According to VASP (PBEsol), the B-segregated Σ5(310) GB in Co has a grain boundary segregation energy of -1.69 eV per solute, an embrittlement potency of -0.664 eV per solute, a weakest-bound solute segregation energy of -1.69 eV and an excess free volume per unit boundary area of 0.389 Å.